Computed values

DFT (r2SCAN) gives strontium gallium silicide (Sr2Ga2Si) (C2/m) an unscreened plasma energy of the conduction electrons of 2.74 eV, a smallest principal Drude plasma energy ħω_p of 1.50 eV, an energy of the lowest-lying plasmon of 12.12 eV, a percentage of solar radiation absorbed by an opaque slab of 53 %, a daylight transmittance of a 10 nm film of 28 % and a hyperbolic bandwidth of 0.05 eV.

r²SCAN+rVV10 gives C16H8Br6IS12 (P-1) an EFG tensor eigenvalue Vzz for I of 159 ×10²¹ V/m², an electric field gradient asymmetry η at the iodine nucleus of 0.04, an absolute value of eQV_zz/h at the iodine nucleus of 2645 MHz and a frequency of the uppermost I NQR line of 793 MHz.

DFT (r2SCAN) gives Ti2Zn2In intermetallic (Cmmm) an absorptive part of the interband relative permittivity at 3 eV of 10 and an absorptive part of the interband relative permittivity at 5 eV of 19.

DFT (r2SCAN) predicts that CaRu2CP (Cmcm) has a C11 of 216 GPa, a C12 of 140 GPa, a C13 of 119 GPa, a C22 of 364 GPa, a C23 of 113 GPa and a C33 of 308 GPa.

PBEsol+DMFT at 600 K with a fixed double counting, paramagnetic predicts that Ta2Mn3Fe intermetallic (P4/mmm) has a DMFT gap in the paramagnetic phase of 0.0 eV, a largest equal-time local moment along one axis in DMFT of 2.51 Bohr magnetons and a maximum single-axis long-lived local moment of the paramagnetic phase from DMFT of 2.10 Bohr magnetons.

DFT (r2SCAN) predicts that barium hexagallate (BaGa12O19) (P63mc) (remark: signs depend on the cell's orientation) has an ionic contribution to the clamped EO tensor element r33 of 1.73 pm/V, an ionic contribution to the clamped EO tensor element r13 of 0.36 pm/V and an ionic contribution to the clamped EO tensor element r51 of -0.02 pm/V.

RPBE predicts that a (112)-oriented surface of niobium silicide (NbSi) (Cmcm) (slab: large) has a RPBE ΔE_ads(*O) of -1.361 eV.

DFT (r2SCAN) gives ruthenium germanide (Ru2Ge3) (Pbcn) (at 600 K) a phononic part of the thermal conductivity of 1.6 W/(m K), a lattice thermal conductivity κ_pure of isotopically pure material of 1.6 W/(m K), a phonon thermal conductivity for a grain size of 100 nm of 1.4 W/(m K), a thermal diffusivity α (lattice only) of 0.58 mm²/s, an isochoric heat capacity per unit volume of 2.67 MJ/(m³ K) and a Cv-weighted anharmonic phonon linewidth as % of frequency of 3.4.

r²SCAN+U predicts that rubidium vanadyl phosphate (RbVO(PO4)) (P212121) (at 300 K) has an isochoric heat capacity per unit volume of 1.83 MJ/(m³ K).

DFT (r2SCAN) gives NiZn4 (I4/m) a worst-axis resistivity scaling figure of merit ρ0 × λ of 12.6 ×10⁻¹⁶ Ω m².

DFT (r2SCAN) gives Mn2TiS4 (Imma) (at 300 K) an upper cut-off frequency enclosing 50% of the integrated spectral thermal conductivity κ(ω) of 42 cm⁻¹ and an upper cut-off frequency enclosing 90% of the integrated spectral thermal conductivity κ(ω) of 120 cm⁻¹.

BEEF-vdW gives HfMoCr4 intermetallic (F-43m) an electronic density of states near the Fermi level (within about 0.4 eV) of 1.138 states/eV per atom.

DFT (r2SCAN) gives half-Heusler HoPdSb a me* of 0.54 mₑ.

DFT (r2SCAN) gives Hg4SSe3 (R-3m) a lowest q = 0 optical phonon frequency ν_opt (minus sign if imaginary) of -108.7 cm⁻¹.

DFT (r2SCAN) gives strontium zinc tungstate (Sr2ZnWO6) (P21/c) a r2SCAN Eg w/o SOC of 3.43 eV.

r²SCAN+rVV10 predicts that C16H12N2O2 (P-1) has an absolute value of eQV_zz/h at the nitrogen nucleus of 2.84 MHz and a frequency of the uppermost N NQR line of 2.26 MHz.

r²SCAN+rVV10 predicts that indium zirconium telluride (InZr3Te6) (P21/m) has a D(EF) with spin-orbit interaction of 0.28 per eV per atom.

DFT (r2SCAN) gives Sc2P3N7 (P-421m) a C11 of 420 GPa, a C12 of 157 GPa, a C13 of 66.5 GPa, a C33 of 364 GPa, a C44 of 77.9 GPa and a C66 of 169 GPa.

DFT (r2SCAN) predicts that potassium protactinium neptunium oxide (K3PaNp2O9) (P-3m1) has an unsigned on-site spin magnetic moment (Np, w/ SOC) of 1.68 Bohr magnetons.

DFT (r2SCAN) predicts that a (111)-oriented surface of manganese indium carbide (Mn3InC) (Pm-3m) (outermost layer a half layer of C, subsurface Mn3In) has a mean tensile surface stress (τ11 + τ22)/2 of 1.1 N/m.

r²SCAN with HSE06 band edges gives S_N in strontium cyanate (SrC2O2N2) (R3c) (site 18b at 0.02 0.12 0.64) an E_ZPL (hole capture, initial charge 0) of 3.70 eV, a relaxation energy E_rel (hole capture, initial charge 0) of 0.80 eV, a ⟨ħω⟩ (h⁺ capture, initial q = 0) of 103 meV, a free-to-bound emission peak (radiative hole capture, initial q = 0) of 2.90 eV and a 300 K emission peak width (FWHM) for capture of a VBM hole by the 0 charge state of 0.69 eV.

DFT-PBEsol gives rhodium gallium sulfide (RhGaS) (Pmn21) (+2% uniaxial strain along [010], other dimensions held) (remark: without LO-TO splitting) a highest optical phonon frequency at Γ of 397 cm⁻¹.

DFT (r2SCAN) gives titanium(IV) nitride (Ti3N4) (P-3m1) a theoretical band-gap energy of 0.0 eV. Experimentally, Ti3N4 (phase not stated) has an optical gap of 0.93 eV.

DFT (r2SCAN) gives TiMn2Ga5 (I4/mmm) a net magnetization of 0.7 μB per atom.